Computed values

r2SCAN+D3(BJ) predicts that C20H10N2 (space group P-1) has a lowest zone-center optical phonon frequency (negative if imaginary) of 36.28 cm-1.

PBEsol gives RbCsSc2Te4 (space group P-6m2) a lowest zone-center optical phonon frequency (negative if imaginary) of 32.06 cm-1.

PET-MAD-S 1.6 (machine-learned potential) predicts that AlGaAs2 (space group R-3m, no. 166) has a lowest zone-center optical phonon frequency (negative if imaginary) of 61.35 cm-1.

BLYP gives SrMg5 (space group P6/mmm) a lowest zone-center optical phonon frequency (negative if imaginary) of 72.98 cm-1.

PBEsol gives PdCo2Fe9 (space group P4/mmm, no. 123) a lowest zone-center optical phonon frequency (negative if imaginary) of 134.3 cm-1.

PBEsol predicts that Be2RbF5 (space group C2, no. 5) ([010], [100] shear strain component = +3%) has a lowest zone-center optical phonon frequency (negative if imaginary) of 47.20 cm-1, a mean high-frequency relative permittivity of 1.883 and a polarization-averaged long-wavelength refractive index of 1.372. In experiments on unstrained Be2RbF5 (phase not stated), the refractive index is 1.332 (mean index).

r2SCAN gives Mg2GeO4 (space group Cmc21, no. 36) (lattice fixed to that of Mg2SiO4) a lowest zone-center optical phonon frequency (negative if imaginary) of 84.04 cm-1, a mean high-frequency relative permittivity of 3.311 and a polarization-averaged long-wavelength refractive index of 1.819. Experimentally, unstrained Mg2GeO4 (spinel, Fd-3m) has a refractive index of 1.768 (at 589 nm).

HSE06 gives Sr2Ag2PAs (space group P-6m2) (at 4 GPa) a lowest zone-center optical phonon frequency (negative if imaginary) of 62.10 cm-1.

SevenNet-l3i5 (machine-learned potential) predicts that AgMgNaF6 (space group P312, no. 149) has a lowest zone-center optical phonon frequency (negative if imaginary) of 121.7 cm-1.

PBEsol gives Al3Ga2InN6 (space group P3m1, no. 156) a lowest zone-center optical phonon frequency (negative if imaginary) of 65.55 cm-1, a mean high-frequency relative permittivity of 5.561 and a polarization-averaged long-wavelength refractive index of 2.358.

r2SCAN predicts that TlICl6 (space group R-3m, no. 166) has a lowest zone-center optical phonon frequency (negative if imaginary) of -60.59 cm-1.